Computed values

Al2GaCr [I4/mmm] was studied in LDA, where its net magnetic moment equals 0.00 μB per formula unit.
Within r²SCAN, CrSc2N3 [C2/m] is found to have a net magnetic moment of 0.00 μB per formula unit.
YScPd [P-62m] was studied in r²SCAN, where its net magnetic moment equals 0.00 μB per formula unit.
Within r²SCAN, AlPO4 [P-421c] is found to have a net magnetic moment of 0.00 μB per formula unit.